Computed values

[r²SCAN+rVV10] triclinic C10H5ClO3 (#2): electric field gradient Vzz at Cl = 35.8 ×10²¹ V/m², EFG asymmetry parameter η at the Cl site = 0.14, modulus of the chlorine nuclear quadrupole coupling e²Qq/h = 70.7 MHz, highest nuclear quadrupole resonance frequency of chlorine = 35.5 MHz
[r²SCAN] Ba4Nb2TcO12 (R3m): electric field gradient Vzz at Tc = -11.9 ×10²¹ V/m², EFG asymmetry parameter η at the Tc site = 0.00, modulus of the technetium nuclear quadrupole coupling e²Qq/h = 37.0 MHz, highest nuclear quadrupole resonance frequency of technetium = 6.17 MHz
[r²SCAN] monoclinic Co2 Ga4 Sc3 (#12): electric field gradient Vzz at Co = 3.77 ×10²¹ V/m², EFG asymmetry parameter η at the Co site = 0.81, modulus of the cobalt nuclear quadrupole coupling e²Qq/h = 38.3 MHz, highest nuclear quadrupole resonance frequency of cobalt = 7.63 MHz
[r²SCAN+U] triclinic Co1 O12 V5 (#1): electric field gradient Vzz at Co = 8.69 ×10²¹ V/m², EFG asymmetry parameter η at the Co site = 0.30, modulus of the cobalt nuclear quadrupole coupling e²Qq/h = 88.3 MHz, highest nuclear quadrupole resonance frequency of cobalt = 18.7 MHz
[r²SCAN] orthorhombic ordered ScSb0.75As0.25 (#65): electric field gradient Vzz at As = -0.29 ×10²¹ V/m², EFG asymmetry parameter η at the As site = 0.45, modulus of the arsenic nuclear quadrupole coupling e²Qq/h = 2.21 MHz, highest nuclear quadrupole resonance frequency of arsenic = 1.14 MHz
[r²SCAN] tetragonal Mg1 Mn4 Rh5 (#123): electric field gradient Vzz at Mg = -0.08 ×10²¹ V/m², EFG asymmetry parameter η at the Mg site = 0.00, modulus of the magnesium nuclear quadrupole coupling e²Qq/h = 0.407 MHz, highest nuclear quadrupole resonance frequency of magnesium = 0.122 MHz
[r²SCAN] tetragonal Al1 P2 Ta5 (#140): electric field gradient Vzz at Al = 0.71 ×10²¹ V/m², EFG asymmetry parameter η at the Al site = 0.00, modulus of the aluminum nuclear quadrupole coupling e²Qq/h = 2.52 MHz, highest nuclear quadrupole resonance frequency of aluminum = 0.757 MHz, electric field gradient Vzz at P = 1.91 ×10²¹ V/m², EFG asymmetry parameter η at the P site = 0.15
[r²SCAN] BaTb2ZnO5 (Pnma): electric field gradient Vzz at Ba = 11.6 ×10²¹ V/m², EFG asymmetry parameter η at the Ba site = 0.00, modulus of the barium nuclear quadrupole coupling e²Qq/h = 66.0 MHz, highest nuclear quadrupole resonance frequency of barium = 33.0 MHz, electric field gradient Vzz at Zn = 4.32 ×10²¹ V/m², EFG asymmetry parameter η at the Zn site = 0.12
[r²SCAN+rVV10] cubic CdS (cadmium sulphide) (#223): electric field gradient Vzz at Cd = -7.41 ×10²¹ V/m², EFG asymmetry parameter η at the Cd site = 0.00, electric field gradient Vzz at S = 0.78 ×10²¹ V/m², EFG asymmetry parameter η at the S site = 0.00, modulus of the sulfur nuclear quadrupole coupling e²Qq/h = 1.30 MHz, highest nuclear quadrupole resonance frequency of sulfur = 0.651 MHz
[r²SCAN] orthorhombic Mn1 Nb2 Rh3 (#65): electric field gradient Vzz at Nb = 1.40 ×10²¹ V/m², EFG asymmetry parameter η at the Nb site = 0.09, modulus of the niobium nuclear quadrupole coupling e²Qq/h = 10.9 MHz, highest nuclear quadrupole resonance frequency of niobium = 1.81 MHz, electric field gradient Vzz at Mn = 1.02 ×10²¹ V/m², EFG asymmetry parameter η at the Mn site = 0.59
[r²SCAN+rVV10] tetragonal Li2 Na1 Se4 Ta1 (#111): electric field gradient Vzz at Na = -1.02 ×10²¹ V/m², EFG asymmetry parameter η at the Na site = 0.00, modulus of the sodium nuclear quadrupole coupling e²Qq/h = 2.57 MHz, highest nuclear quadrupole resonance frequency of sodium = 1.28 MHz, electric field gradient Vzz at Li = -0.047 ×10²¹ V/m², EFG asymmetry parameter η at the Li site = 0.54
[r²SCAN] LaPd6Si4 (P-6m2): electric field gradient Vzz at La = -5.84 ×10²¹ V/m², EFG asymmetry parameter η at the La site = 0.00, modulus of the lanthanum nuclear quadrupole coupling e²Qq/h = 29.1 MHz, highest nuclear quadrupole resonance frequency of lanthanum = 6.23 MHz